Calculated properties

| Crystal | Symmetry | System | Functional | Remark | Result |
|---|---|---|---|---|---|
| Sr5Mn5O13 | P4/m, No. 83 | - | r2SCAN+U and PBEsol+U | - | highest polar longitudinal frequency 718 cm-1 |
| Na4CoTeO6 | P2/c, No. 13 | temp. 600 K | r2SCAN+U | - | lattice thermal conductivity (a) 1.8 W/(m K); lattice thermal conductivity (b) 1.5 W/(m K); lattice thermal conductivity (c) 2.2 W/(m K) |
| Ti2Rh3Ir3 | Pm, No. 6 | - | r2SCAN meta-GGA | - | electrons per atom (filled shells, Ti 3d) 2.8; band centre from the Fermi level (filled shells, Ti 3d) -2.49 eV; electrons per atom (filled shells, Rh 4d) 8.2; band centre from the Fermi level (filled shells, Rh 4d) -3.02 eV; electrons per atom (filled shells, Ir 5d) 7.9; band centre from the Fermi level (filled shells, Ir 5d) -3.31 eV |
| Hf3SnO8 | I-42m, No. 121 | +1.2% isotropic strain within the (001) plane | r2SCAN+D3(BJ)-ATM | without LO-TO splitting | highest zone-center phonon frequency 712 cm-1 |
| KMgBO3 | P213, No. 198 | - | r2SCAN meta-GGA | signs depend on the cell's orientation | ions' part of the Pockels coefficient (r41) 0.00 pm/V |
| BaAuSb | P63/mmc, No. 194 | - | RPBE | - | adsorption energy of CO by RPBE -0.20 eV |
| Li6Zn3(BO3)4 | P-1 | - | r2SCAN meta-GGA | - | hole mass (at 23° from the normal to the bc plane) 2.0 m_e; hole mass (at 14° from c) 5.8 m_e |
| CaPdAlSi2 | I-4m2, No. 119 | +2.4% isotropic strain within the (100) plane | HSE06 hybrid DFT | - | lowest optical phonon at the zone centre (negative if imaginary) 73.47 cm⁻¹ |
| Sr3Ca5N4Se | Cm, No. 8 | - | DFT (PBEsol) | - | volume 24 Å³/atom |
| KPrP4O12 | C2/c, No. 15 | - | r2SCAN meta-GGA | - | distance to the next valence band 0.04 eV |
| Na2Ti2O5 | C2/m, No. 12 | - | AFQMC on cohesion (with the RPA's size correction) | - | cohesive energy by AFQMC 5.58 eV per atom; share of the cohesive energy that comes from correlation 41 % |
| Rh2B | Fdd2, No. 43 | - | r2SCAN meta-GGA | - | states at the Fermi level per eV per atom of its element (Rh 4d) 1.14; states at the Fermi level per eV per atom of its element (B 2p) 0.11 |
| GeS(001) covered by YIr2(110) | - | - | r2SCAN+rVV10 with HSE06 band edges | this method failed a lab check: a barrier's change between two metals on one substrate | electron barrier 0.97 eV; hole barrier 0.72 eV |
| MnPt | P4/mmm | at 600 K | r2SCAN meta-GGA | - | median free path (heat carriers) 14 nm; median speed (heat carriers) 2.2 km/s; median lifetime (heat carriers) 6.3 ps |
| V3Mn8In | P3m1, No. 156 | - | r2SCAN meta-GGA | - | resistivity times mean free path along worst axis 42.7 ×10⁻¹⁶ Ω m² |
| Ag2CdSiTe2Se2 | C2, No. 5 | - | HSE06 + spin-orbit coupling | - | undoped carriers of each sign (600 K) 1.5e+14 per cm³; undoped carriers of each sign (900 K) 1.7e+16 per cm³ |
| BaGa2O4 | Ama2, No. 40 | electrons as charge carriers | r2SCAN + spin-orbit coupling | - | Seebeck coefficient at 300 K (doping 1e+18 per cm³) -372 μV/K; Seebeck coefficient at 300 K (doping 1e+19 per cm³) -185 μV/K; Seebeck coefficient at 300 K (doping 1e+20 per cm³) -55 μV/K |
| Pd14SnTe | P4/mmm, No. 123 | - | r2SCAN meta-GGA | - | states at the Fermi level per eV per atom of its element (Pd 4d) 0.75; states at the Fermi level per eV per atom of its element (Sn 5s) 0.097; states at the Fermi level per eV per atom of its element (Sn 5p) 0.23; states at the Fermi level per eV per atom of its element (Te 5s) 0.10; states at the Fermi level per eV per atom of its element (Te 5p) 0.40 |
| AmN | Fm-3m, No. 225 | - | r2SCAN meta-GGA | - | mean Bader basin volume (Am) 18.0 Å³; mean Bader basin volume (N) 13.3 Å³ |
| Cd3HgSn4S4 | Cm | -1% uniaxial strain along [001] | HSE06 hybrid DFT | - | volume 26 Å³/atom |
| Ce2TaMoN6 | P21/c, No. 14 | - | r2SCAN meta-GGA | - | nearest neighbours (Mo–N) 2.02 Å; nearest neighbours (Ta–N) 2.06 Å; nearest neighbours (Ce–N) 2.35 Å |
| Cu2SF | Imma, No. 74 | - | r2SCAN meta-GGA | - | nearest neighbours (Cu–F) 2.06 Å; nearest neighbours (Cu–S) 2.21 Å |
| AgCo2F6 | P-1, No. 2 | temp. 300 K | r2SCAN+U | - | lattice thermal conductivity 3.2 W/(m K); isotopically pure lattice thermal conductivity 3.2 W/(m K); lattice thermal conductivity in 100 nm grains 2.8 W/(m K); lattice thermal diffusivity 1.1 mm²/s; isochoric heat capacity 2.85 MJ/(m³ K); heat capacity weighted anharmonic linewidth percent of frequency 3.5 |
| La4Co3Cu | Pmm2 | - | r2SCAN meta-GGA | - | formation energy 0.0 eV/atom |